Calculated properties

r²SCAN+rVV10 predicts that Fr2LiYbCl6 in Fm-3m has a mean Bader basin volume (Fr) of 39.0 Å³, a mean Bader basin volume (Li) of 3.9 Å³, a mean Bader basin volume (Yb) of 13.6 Å³ and a mean Bader basin volume (Cl) of 31.1 Å³.
r²SCAN+D3(BJ) predicts that NbW₃Se₅Te₃ in No. 156 has a density of states within about 0.4 eV of the Fermi level of 0.241 states/eV per atom.